tetragonal CoPt(101)/trigonal CaMg₂Bi₂(0001) junction by r2SCAN+rVV10 (remark: this method failed a lab check: work of separation) → work of separation (WoS) 1.84 J/m2
hexagonal ScB₂(101̄1)/monoclinic HfO₂(111̄) junction by r2SCAN+rVV10 (remark: this method failed a lab check: work of separation) → work of separation (WoS) 1.58 J/m2
orthorhombic BiVO₄(010)/trigonal La₂O₃(011̄1) junction by r2SCAN+rVV10 → work of separation (WoS) 0.842 J/m2, smallest cross-interface atomic separation 2.17 Å, interfacial dipole 1.69 eV
TiSi₂(021) [Cmcm]/trigonal HfS₂(0001) junction by r2SCAN+rVV10 (remark: this method failed a lab check: work of separation) → work of separation (WoS) 0.33 J/m2
Im-3m Li(110) on Im-3m Cr(110), fit 2 by r2SCAN+rVV10 → work of separation (WoS) 2.33 J/m2, smallest cross-interface atomic separation 2.74 Å, contact potential difference V_CPD -1.42 eV
orthorhombic MoO₃(100)/tetragonal HfO₂(100) junction by r2SCAN+rVV10 → work of separation (WoS) 0.657 J/m2, smallest cross-interface atomic separation 2.23 Å, interfacial dipole 0.604 eV
trigonal Si₃N₄(101̄0)/hexagonal AgCoO₂(0001) junction, fit 2 by r2SCAN+rVV10 → work of separation (WoS) 1.72 J/m2, smallest cross-interface atomic separation 2.07 Å, interfacial dipole 0.745 eV
monoclinic BiO₂(100)/orthorhombic Rb₂S₃(010) junction by r2SCAN+rVV10 → work of separation (WoS) 0.84 J/m2, smallest cross-interface atomic separation 2.65 Å, interfacial dipole 1.26 eV